Simulation summary

CsGdS2 [P63/mmc] by r²SCAN+rVV10 shifted to the HSE06 gap → zero-frequency electronic refractive index 2.20, optical permittivity ε_opt 4.84, index of refraction at 589 nm 2.31, zero-frequency electronic birefringence Δn(0) 0.064, Δn at 589 nm 0.083, V_d 14